Calculated properties

- Cu₂MgI₄ (I-42m): r²SCAN+rVV10 cell volume V (14 atoms) 442.4 Å³
- ScMg2Ga (P4/mmm): r2SCAN cell volume 79.56 Å³, number of formula units Z 1, volume per atom 19.89 Å³
- BaCu₂AsP (I4mm): r2SCAN cell volume V 200.7 Å³, number of atoms in the cell 10, volume per atom 20.07 Å³
- Co₄Rh (I4/m): r2SCAN volume of the unit cell (Z = 2) 116.4 Å³